Computed values

Formula  Symmetry  Case  Theory  Result
Cr2(PO4)(P2O7)  C2/c, no. 15  neutral P vacancy, lattice site 4e, (x, y, z) = (0, 0.04, 0.25), at the P-rich chemical potential  r2SCAN+U  E_f (unrelaxed) 13.72 eV; total moment difference (final − initial) -3 μ_B
Ru2ZnSi2  P4/mbm, no. 127  -  r²SCAN  free-carrier plasma frequency 4.79 eV; root-mean-square Fermi velocity 5.81 ×10⁵ m/s; resistivity–mean free path product (ρλ) 13.2 ×10⁻¹⁶ Ω m²; min. plasma freq. 4.78 eV; largest principal plasma frequency 4.82 eV; ρ × λ (best axis) 12.7 ×10⁻¹⁶ Ω m²
CuHg2AlS4  I-4  -  r²SCAN  EFG tensor eigenvalue V_zz for Cu -0.68 ×10²¹ V/m²; EFG asymmetry parameter η at the Cu site 0.00; magnitude of the Cu quadrupole coupling constant 3.59 MHz; highest Cu NQR frequency 1.80 MHz; EFG tensor eigenvalue V_zz for Al -0.28 ×10²¹ V/m²; EFG asymmetry parameter η at the Al site 0.00
α-quartz SiO2  P3_221, no. 154  complex of substitutional Zr on the Si site and a native O interstitial  r²SCAN  association energy for Zr_Si^{0} + O_i^{+} → (Zr_Si-O_i)^{+} (energy released on pairing) 0.86 eV; association energy for Zr_Si^{0} + O_i^{0} → (Zr_Si-O_i)^{0} (energy released on pairing) 0.45 eV; association energy for Zr_Si^{0} + O_i^{-} → (Zr_Si-O_i)^{-} (energy released on pairing) 0.88 eV; association energy for Zr_Si^{0} + O_i^{2-} → (Zr_Si-O_i)^{2-} (energy released on pairing) 1.21 eV
Sr2InSn3  Cm  -  r²SCAN  real part of the dielectric constant at a wavelength of 633 nm -0.56; absorptive part ε_2 of the complex permittivity for 633 nm light 21
Sc8RuBi2  Immm, no. 71  -  r²SCAN  largest on-site spin moment (sphere-integrated) 0.53 μ_B
Cu3MnInSnO6  C2, no. 5  start: HSE06  DFT (HSE06)  HSE06 starting-point band gap for G0W0 1.88 eV
MnPd5In4  P4/mmm, no. 123  -  r²SCAN  450 nm reflectance 42 %; 550 nm reflectance 46 %; 633 nm reflectance 61 %; 650 nm reflectance 64 %